Computed values

crystal & symmetry & case & functional & remark & result \\
\hline
Ag₂FeSc₆ & Amm2 & - & r2SCAN meta-GGA & elastically unstable & single-crystal elastic constant C11 78.6 GPa; single-crystal elastic constant C12 61.5 GPa; single-crystal elastic constant C13 61.8 GPa; single-crystal elastic constant C22 95.3 GPa; single-crystal elastic constant C23 55.1 GPa; single-crystal elastic constant C33 97.0 GPa \\
LaSb₃Sn & Pbcm & - & r2SCAN+rVV10 & - & Bader volume averaged over La sites 23.2 Å³; Bader volume averaged over Sn sites 26.1 Å³; Bader volume averaged over Sb sites 32.5 Å³ \\
CoGe₃La₃ & C2/m & - & r2SCAN meta-GGA & - & highest spin moment in any atom-centred sphere 1.59 Bohr magnetons \\
CsAuBr6 & P-1 & - & r2SCAN+rVV10 & - & single-crystal elastic constant C44 8.5 GPa; single-crystal elastic constant C55 9.6 GPa; single-crystal elastic constant C66 7.0 GPa; single-crystal elastic constant C14 2.6 GPa; single-crystal elastic constant C15 -0.5 GPa; single-crystal elastic constant C16 -0.2 GPa \\
BMoNi & Pnma & - & r2SCAN meta-GGA & metallic, and in good metals electrons carry most of the heat & Pugh ratio (K/G) 1.89; longitudinal sound velocity 7.67 km/s; S-wave velocity V_S 4.27 km/s; v_m 4.76 km/s; T_D 653 K; κ_min 1.9 W/(m·K) \\
La5PdTe2 & Pbam & - & r2SCAN+rVV10 & - & computed band gap including spin-orbit coupling 0.00 eV \\
Au₂Pb contact on 6H-SiC (0001) & - & - & r2SCAN with HSE06 band edges & this method failed its lab check & Schottky barrier Φ_n 1.28 eV; Schottky barrier Φ_p 1.63 eV \\
GePb₄Se₄Te & R3m & - & DFT (PBEsol) & doubtful: the gap is so narrow that the bands may be inverted & conduction-band effective mass 0.12 m_e \\
C7H7BBr2O4 & P-1 & - & r2SCAN with spin–orbit coupling & - & electronic band gap at the r2SCAN+SOC level 2.65 eV \\
Ga₂Y & I4₁/amd & - & r2SCAN meta-GGA & - & shortest Ga–Ga bond length 2.41 Å; NN Y–Ga separation 3.17 Å \\
Al₄C₄Zr & P3̄m1 & - & r2SCAN, quasi-harmonic to first order & - & α_V/3 at 300 K (r2SCAN) 5.8 ×10⁻⁶ K⁻¹; r²SCAN mean coefficient of linear thermal expansion (CLTE) between 300 and 1000 K 7.5 ×10⁻⁶ K⁻¹; average Grüneisen parameter at 300 K (r2SCAN) 1.30; constant-volume thermal pressure coefficient at 300 K from the r2SCAN functional 3.14 MPa/K \\
Ca5MgS6 & C2/m & (010) surface, 5.9 Å film & HSE06 hybrid DFT & - & ⟨d_NN⟩ 2.716 Å; distance between the top and bottom atomic planes of the slab 3.838 Å; closest atom–atom distance 2.692 Å \\
α-B & - & +1.5% uniaxial strain along [11-20], other dimensions held & r2SCAN meta-GGA & - & ⟨d_NN⟩ 1.724 Å; d_min(B–first shell) 1.669 Å; longest B bond length in the first coordination shell 2.073 Å \\
HfTe₄ & P4/nbm & (001) facet & r2SCAN+rVV10 & - & vacuum work function 4.92 eV \\
Ag2HgGeTeS3 & Cm & electrons & HSE06 with spin–orbit coupling & - & (PF/τ)_max (300 K) 1.5 ×10¹⁰ W/(m K² s); (PF/τ)_max (600 K) 4.2 ×10¹⁰ W/(m K² s); (PF/τ)_max (900 K) 12 ×10¹⁰ W/(m K² s) \\
Sc2Se3 & C2/m & Mg on Sc's site, site 2d at 0 0.5 0.5, in the growth that favours it most & r2SCAN with HSE06 band edges & - & formation energy (charge 0, Fermi level at VBM) 0.82 eV; formation energy (charge -1, Fermi level at VBM) 0.83 eV \\